Computed values

With r2SCAN meta-GGA, we obtain for Mo3NbVW (P21/m) a main component Vzz of the EFG tensor at Nb of 1.04 ×10²¹ V/m², a ηQ(Nb) of 0.23, a magnitude of CQ(Nb) of 8.05 MHz, a highest Nb NQR frequency of 1.34 MHz, a main component Vzz of the EFG tensor at V of 0.56 ×10²¹ V/m² and a ηQ(V) of 0.37.

With r2SCAN meta-GGA, we obtain for SrGa2Ge2 (Pnma) a main component Vzz of the EFG tensor at Sr of -1.59 ×10²¹ V/m², a ηQ(Sr) of 0.85, a magnitude of CQ(Sr) of 11.7 MHz and a highest Sr NQR frequency of 1.84 MHz.

With r2SCAN meta-GGA, we obtain for TlIn2GaF6 (R-3) a main component Vzz of the EFG tensor at Tl of -10.9 ×10²¹ V/m², a ηQ(Tl) of 0.00, a main component Vzz of the EFG tensor at In of -10.1 ×10²¹ V/m², a ηQ(In) of 0.00, a magnitude of CQ(In) of 189 MHz and a highest In NQR frequency of 31.5 MHz.

Calculations on CuSb3Sn2 (Cc) with r2SCAN+rVV10 yield a main component Vzz of the EFG tensor at Cu of 1.69 ×10²¹ V/m², a ηQ(Cu) of 0.84, a magnitude of CQ(Cu) of 8.97 MHz and a highest Cu NQR frequency of 4.98 MHz.

Calculations on Ca2MgSb2 (P21/c) with r2SCAN+rVV10 yield a main component Vzz of the EFG tensor at Mg of 0.95 ×10²¹ V/m², a ηQ(Mg) of 0.58, a magnitude of CQ(Mg) of 4.56 MHz and a highest Mg NQR frequency of 1.29 MHz.

Calculations on B2GaRh5Zn2 (P4/mbm) with r2SCAN meta-GGA yield a main component Vzz of the EFG tensor at Zn of -1.59 ×10²¹ V/m², a ηQ(Zn) of 0.62, a magnitude of CQ(Zn) of 4.68 MHz, a highest Zn NQR frequency of 1.32 MHz, a main component Vzz of the EFG tensor at Ga of 2.70 ×10²¹ V/m² and a ηQ(Ga) of 0.00.

Calculations on orthorhombic CsO4Re with r2SCAN meta-GGA yield a main component Vzz of the EFG tensor at Cs of -5.54 ×10²¹ V/m², a ηQ(Cs) of 0.29, a magnitude of CQ(Cs) of 0.459 MHz, a highest Cs NQR frequency of 0.098 MHz, a main component Vzz of the EFG tensor at Re of -0.53 ×10²¹ V/m² and a ηQ(Re) of 0.76.

Calculations on NiAgZn2 (R-3m) with r2SCAN meta-GGA yield a main component Vzz of the EFG tensor at Zn of -2.95 ×10²¹ V/m², a ηQ(Zn) of 0.00, a magnitude of CQ(Zn) of 8.70 MHz and a highest Zn NQR frequency of 2.61 MHz.

Calculations on PPd8Sr2 (Amm2) with r2SCAN meta-GGA yield a main component Vzz of the EFG tensor at Sr of 2.17 ×10²¹ V/m², a ηQ(Sr) of 0.63, a magnitude of CQ(Sr) of 16.0 MHz, a highest Sr NQR frequency of 2.58 MHz, a main component Vzz of the EFG tensor at P of -2.48 ×10²¹ V/m² and a ηQ(P) of 1.

Calculations on KSnMoF6 (P3) with r2SCAN+U yield a main component Vzz of the EFG tensor at Mo of 4.30 ×10²¹ V/m², a ηQ(Mo) of 0.00, a magnitude of CQ(Mo) of 2.29 MHz and a highest Mo NQR frequency of 0.687 MHz.

With r2SCAN meta-GGA, we obtain for SrSiF6 (R-3) a main component Vzz of the EFG tensor at F of 11.8 ×10²¹ V/m² and a ηQ(F) of 0.11.

Calculations on BaIrP (P213) with r2SCAN meta-GGA yield a main component Vzz of the EFG tensor at Ba of -7.29 ×10²¹ V/m², a ηQ(Ba) of 0.00, a magnitude of CQ(Ba) of 41.6 MHz, a highest Ba NQR frequency of 20.8 MHz, a main component Vzz of the EFG tensor at P of 2.45 ×10²¹ V/m² and a ηQ(P) of 0.00.

With r2SCAN meta-GGA, we obtain for O3PTl (P21/c) a main component Vzz of the EFG tensor at Tl of -2.77 ×10²¹ V/m², a ηQ(Tl) of 0.33, a main component Vzz of the EFG tensor at P of -7.98 ×10²¹ V/m² and a ηQ(P) of 0.58.

With r2SCAN+U+rVV10, we obtain for Br8MnNaPb2 (P2/m) a main component Vzz of the EFG tensor at Mn of 0.96 ×10²¹ V/m², a ηQ(Mn) of 0.33, a magnitude of CQ(Mn) of 7.69 MHz and a highest Mn NQR frequency of 2.26 MHz.

With r2SCAN+rVV10, we obtain for CGd3I3 (P21/m) a main component Vzz of the EFG tensor at C of 0.44 ×10²¹ V/m² and a ηQ(C) of 0.91.

With r2SCAN meta-GGA, we obtain for C3Nb4Sc2Si3 (C2/c) a main component Vzz of the EFG tensor at Sc of 0.64 ×10²¹ V/m², a ηQ(Sc) of 0.26, a magnitude of CQ(Sc) of 3.41 MHz and a highest Sc NQR frequency of 0.726 MHz.